[rSCAN] TaMoC2 (space group P-6m2), 1 + 1 superlattice: formation energy = -0.27 eV per atom
[r2SCAN+rVV10] a-Al0.82Si0.18O0.64N0.64 (remark: a learned potential made the glass): density = 3.11 g/cm³
[r2SCAN+rVV10] Y8SiTe4Se3 (space group R-3m, No. 166), (0001)-oriented surface, outermost layer 4 Te, subsurface 4 Y: work function = 5.45 eV
[hybrid DFT (HSE06)] ordered Ba0.5Sr0.5NbO3 (space group Fm-3m, No. 225), at 7.5 gigapascals: density of states within about 0.2 eV of the Fermi level = 0.196 states/eV per atom
[DFT (r2SCAN)] SrCuGaSi2 (space group I-4m2, No. 119): mean interband ε2 from 800 to 2500 nm = 19
[DFT (r2SCAN)] Bi4V2O11 (space group P1, No. 1): elastic constant (C44) = 19.3 GPa, elastic constant (C55) = 14.9 GPa, elastic constant (C66) = 15.0 GPa, elastic constant (C14) = 3.9 GPa, elastic constant (C15) = -6.5 GPa, elastic constant (C16) = -2.4 GPa
[r2SCAN+rVV10] KBaAs (space group P63/mmc): electrons per atom (filled shells, As 4p) = 4.9, band centre from the valence band top (filled shells, As 4p) = -1.29 eV
[DFT (r2SCAN)] gamma′-Ni3Al (space group Pm-3m), +1.2% biaxial strain in the (110) plane: volume = 11.1 Å³ per atom